First-principles data

TiIn (P4/mmm) was studied in PET-OMat-S (machine-learned potential), where its unit cell volume equals 38.45 Å³ and its number of atoms in the cell equals 2.
Within PET-OMat-S (machine-learned potential), InNi3 (Pmmm) is found to have a unit cell volume (4 atoms) of 52.33 Å³.
WB6O12 (R-3) was studied in r²SCAN, where its unit cell volume (hexagonal axes, Z = 3) equals 803.7 Å³.
Within rev-vdW-DF2, inverse spinel magnesium orthostannate (Imma) is found to have a unit cell volume of 338.5 Å³, a number of atoms in the cell of 28 and a volume per atom of 12.09 Å³.